DFT results

[r2SCAN meta-GGA] monoclinic Y4FeIn (C2/c): volume scaling exponent of the magnetic moment = 0.56, bulk modulus (K) = 45.3 GPa
[r2SCAN meta-GGA] tetragonal VRh3Zn2 (P4/mmm): volume scaling exponent of the magnetic moment = 2.28, bulk modulus (K) = 208 GPa